Computed values

NbVCSe2 (P3m1, #156)
functional: r2SCAN+rVV10
energy above the convex hull: 95 meV per atom
cohesive energy: 5.78 eV atom⁻¹
total DOS at the Fermi energy: 0.21 per eV per atom
unrenormalized Sommerfeld coefficient γ0: 2.50 mJ/(mol K²)
density ρ: 6.46 g/cc